Ca2PtZn2 in C2/m
functional: r2SCAN
real dielectric function ε1(633 nm): -4.4
imaginary part of the relative permittivity at 633 nm: 12

tetragonal CaZn4 in I4/mmm, #139
functional: r2SCAN
real dielectric function ε1(633 nm): -19
imaginary part of the relative permittivity at 633 nm: 26

orthorhombic Zr3TiIn2 in Cmmm, #65
functional: r2SCAN
real dielectric function ε1(633 nm): -2.2
imaginary part of the relative permittivity at 633 nm: 23

tetragonal Ti2PdCu2 in P4/nmm, #129
functional: r2SCAN
real dielectric function ε1(633 nm): 4.6
imaginary part of the relative permittivity at 633 nm: 22

orthorhombic SrSb2 in Pnma, #62
functional: r2SCAN+rVV10
real dielectric function ε1(633 nm): 13
imaginary part of the relative permittivity at 633 nm: 18

rhombohedral Bi6SbO12 in R-3, #148
functional: r2SCAN
real dielectric function ε1(633 nm): 5.2
imaginary part of the relative permittivity at 633 nm: 0.61

cubic CoRhGaAl in F-43m, #216
functional: r2SCAN
real dielectric function ε1(633 nm): -3.5
imaginary part of the relative permittivity at 633 nm: 18

orthorhombic Hf2AlSi3 in Amm2, #38
functional: r2SCAN
real dielectric function ε1(633 nm): 9.3
imaginary part of the relative permittivity at 633 nm: 20